{"formula": "LaFeSi₃", "sg": "Fmm2, orthorhombic", "xc": "r2SCAN-L", "cell volume (20 atoms) [Å³]": 340.1}
{"formula": "MnAlSi₂", "sg": "Cmcm, orthorhombic", "xc": "r2SCAN meta-GGA", "conventional cell volume (Z = 4) [Å³]": 203.7, "volume per atom [Å³]": 12.73}
{"formula": "CsRbH₂S₂", "sg": "Pm, monoclinic", "xc": "DFT (PBEsol)", "cell volume [Å³]": 166.0, "number of atoms in the cell": 6}
{"formula": "KTa2S4", "sg": "Pm", "xc": "r2SCAN+rVV10", "unit-cell volume (Z = 1) [Å³]": 158.3, "volume per atom [Å³]": 22.62}
{"formula": "RbHF₂·H₂O", "sg": "Pc, monoclinic", "xc": "r2SCAN meta-GGA", "cell volume [Å³]": 182.8, "number of formula units Z": 2}
{"formula": "NaLiH₄O₂BrI", "sg": "Pm, monoclinic", "xc": "CHGNet 0.3.0 (machine-learned potential)", "cell volume [Å³]": 162.9, "number of formula units Z": 1, "volume per atom [Å³]": 16.29}
{"formula": "TiRuAl₅", "sg": "P4/mmm, tetragonal", "xc": "rMS-RPBEl", "unit-cell volume [Å³]": 114.2, "number of atoms in the cell": 7}
{"formula": "Ti₆InSi", "sg": "P6̄m2, hexagonal", "xc": "DFT-LDA", "volume of the unit cell [Å³]": 126.2, "number of formula units Z": 1}
{"formula": "LiAgAl₂S₄", "sg": "I4̄2m, tetragonal", "xc": "vdW-DF2", "volume of the conventional unit cell (16 atoms) [Å³]": 347.2, "volume per atom [Å³]": 21.70}
{"formula": "NpTaO₄", "sg": "P2/c, monoclinic", "xc": "r2SCAN meta-GGA", "volume of the conventional unit cell (12 atoms) [Å³]": 159.8}
{"formula": "ZrCo₆Si₆", "sg": "P6/mmm, hexagonal", "xc": "DFT (PBEsol)", "volume of the conventional unit cell (13 atoms) [Å³]": 152.2, "volume per atom [Å³]": 11.71}
{"formula": "YAcNb₂O₈", "sg": "C2, monoclinic", "xc": "r2SCAN meta-GGA", "cell volume V [Å³]": 328.3, "number of formula units Z": 2}
{"formula": "NbAg₂", "sg": "P6/mmm, hexagonal", "xc": "r2SCAN meta-GGA", "unit cell volume (3 atoms) [Å³]": 51.41}
{"formula": "Fe2P-type Pt₂Ge", "xc": "rVV10", "cell volume V (9 atoms) [Å³]": 147.9}
{"formula": "wurtzite ZnO", "sg": "P63mc", "xc": "DFT (PBEsol)", "cell volume V [Å³]": 47.16, "number of formula units Z": 2}
{"formula": "BaMgCo₂O₆", "sg": "P1̄, triclinic", "xc": "r2SCAN meta-GGA", "conventional cell volume (Z = 2) [Å³]": 262.8}
{"formula": "ordered CdS₀.₅Te₀.₅", "sg": "P4̄m2, tetragonal", "xc": "DFT-LDA", "volume of the unit cell [Å³]": 113.3, "number of atoms in the cell": 4, "volume per atom [Å³]": 28.33}
{"formula": "K₃YbAt₆", "sg": "C2, monoclinic", "xc": "r2SCAN+rVV10", "volume of the conventional unit cell [Å³]": 956.4, "number of atoms in the cell": 20}
{"formula": "PbLa₂TiO₆", "sg": "R3̄, rhombohedral", "xc": "MACE-MPA-0 (machine-learned potential)", "volume of the unit cell (hexagonal axes) [Å³]": 460.4, "number of formula units Z": 3}
{"formula": "Ti₆As₂O", "sg": "C2/m, monoclinic", "xc": "DFT (PBEsol)", "unit cell volume [Å³]": 256.0, "number of atoms in the cell": 18}
{"formula": "Au₂Sn₄P₃", "sg": "R3̄m, rhombohedral", "xc": "r2SCAN meta-GGA", "unit cell volume (hexagonal axes, 27 atoms) [Å³]": 609.9}
{"formula": "Cu(H2PO2)2", "sg": "Pbca", "xc": "r2SCAN+rVV10", "volume of the conventional unit cell [Å³]": 451.9, "number of formula units Z": 4, "volume per atom [Å³]": 10.27}
{"formula": "BaCu₂SnSeS₃", "sg": "P1, triclinic", "xc": "r2SCAN+rVV10", "unit cell volume [Å³]": 193.8, "number of atoms in the cell": 8}
{"formula": "Au₂AgNiIn₂", "sg": "P4̄m2, tetragonal", "xc": "HSE06 hybrid DFT", "unit cell volume [Å³]": 123.9, "number of formula units Z": 1}
{"formula": "BaCuZnAs₂", "sg": "I4̄m2, tetragonal", "xc": "SevenNet-l3i5 (machine-learned potential)", "unit cell volume [Å³]": 222.4, "number of atoms in the cell": 10}
{"formula": "LiTiZr₂O₆", "sg": "I4/m, tetragonal", "xc": "r2SCAN meta-GGA", "unit cell volume [Å³]": 203.0, "number of atoms in the cell": 20}
{"formula": "Nb2Mo2AlC3", "sg": "P63/mmc", "xc": "DFT-LDA", "cell volume V [Å³]": 192.6, "number of atoms in the cell": 16, "volume per atom [Å³]": 12.04}
{"formula": "Ba₂Ag₂SeTeH₂", "sg": "P4mm, tetragonal", "xc": "PET-MAD-S 1.6+D3(BJ) (machine-learned potential)", "unit cell volume [Å³]": 184.3, "number of formula units Z": 1, "volume per atom [Å³]": 23.04}
{"formula": "Ti5O9(OH)2", "sg": "C2", "xc": "r2SCAN meta-GGA", "cell volume [Å³]": 378.0, "number of atoms in the cell": 36, "volume per atom [Å³]": 10.50}
{"formula": "Zn₇Al", "sg": "P6̄m2, hexagonal", "xc": "DFT (PBEsol)", "volume of the unit cell [Å³]": 117.0, "number of formula units Z": 1}
{"formula": "RuCo3Al4", "sg": "P4/mmm", "xc": "vdW-DF-cx", "volume of the conventional unit cell (Z = 1) [Å³]": 96.13}
{"formula": "RuCo₄Ni₃", "sg": "Pmm2, orthorhombic", "xc": "DFT (PBEsol)", "conventional cell volume (8 atoms) [Å³]": 86.05}